Calculated properties

[r²SCAN] CaGa₂Sn (space group P4/mmm): Ca–Ga nearest-neighbor distance = 3.14 Å, Ga–Sn nearest-neighbor distance = 3.14 Å
[r2SCAN+U] Mn₂VF₈ (space group I4̄2m): V–F nearest-neighbor distance = 1.87 Å, Mn–F nearest-neighbor distance = 2.05 Å
[r²SCAN] Ag₃In₂ (space group P3̄m1): Ag–In nearest-neighbor distance = 2.80 Å, first-neighbor distance r(Ag–Ag) = 2.82 Å
[r²SCAN] MoCoP2 (space group Pnma): Co–P nearest-neighbor distance = 2.17 Å, Mo–P nearest-neighbor distance = 2.46 Å